{"compound": "monoclinic LiErW2O8", "space_group": "P2/c, #13", "method": "DFT (r2SCAN)", "optical permittivity ε_opt": 4.07, "refraction index": 2.02, "n_max − n_min": 0.080, "normal-incidence reflectance below the band gap": 0.114, "αe [Å³ per formula unit]": 17.3}
{"compound": "rutile MnF2", "space_group": "P42/mnm", "method": "PBE0", "remark": "in its own antiferromagnetic order", "net magnetization [μB per atom]": 0.00}
{"compound": "Nb5Se4 (110) (I4/m)/B4C (010) (Cm)", "method": "r²SCAN+rVV10 with HSE06 band edges", "remark": "this method failed a lab check: a barrier's change between two metals on one substrate", "ΦBn [eV]": 2.16, "ΦBp [eV]": 1.63}
{"compound": "orthorhombic ScHfC", "space_group": "Pmmn, #59", "method": "DFT (r2SCAN)", "size of the Hf NMR quadrupolar coupling CQ [MHz]": 2041, "highest zero-field quadrupole resonance frequency of the Hf nuclei [MHz]": 437, "electric field gradient Vzz at C [×10²¹ V/m²]": 0.50, "EFG asymmetry (C)": 0.73}
{"compound": "cubic CoCuP", "space_group": "F-43m, #216", "method": "optPBE-vdW", "minimum optical phonon frequency ω_min at the Γ point (imaginary modes negative) [cm⁻¹]": 203.7}
{"compound": "V4W4Mo", "space_group": "I4/mmm", "method": "DFT (r2SCAN)", "400–700 nm absorption cross section per volume of a sphere in water in the small-particle limit [μm²/μm³]": 11, "700–1350 nm absorption cross section per volume of a sphere in water in the small-particle limit [μm²/μm³]": 4.1}
{"compound": "GeTe2", "space_group": "I-42d", "method": "r²SCAN and r²SCAN+rVV10", "remark": "signs depend on the cell's orientation", "Pockels tensor component r41 (electronic part) [pm/V]": -9.12, "Pockels tensor component r63 (electronic part) [pm/V]": -9.89}
{"compound": "wurtzite indium(III) antimonide", "system": "+3.6% shear strain between [1-100] and [0001]", "method": "DFT (r2SCAN)", "minimum optical phonon frequency ω_min at the Γ point (imaginary modes negative) [cm⁻¹]": 31.26}
{"compound": "SrRu3O9", "space_group": "P21/m", "system": "(010) surface, ending in half a plane of SrO3 over 3 O", "method": "DFT (r2SCAN)", "surface energy γ [J m⁻²]": 0.87}
{"compound": "monoclinic PdPtSn", "space_group": "P21/m, #11", "method": "DFT (r2SCAN)", "electronic density of states N(EF) with SO coupling [per eV per atom]": 0.27}
{"compound": "Sb (0001)/ZrO2-terminated BaZrO3 (001) (cubic perovskite structure)", "method": "r²SCAN+rVV10 with HSE06 band edges", "ΦBn [eV]": 2.32}
{"compound": "NaHgBrF2", "space_group": "P21/m", "method": "r²SCAN+rVV10", "conduction-band effective mass [mₑ]": 0.49}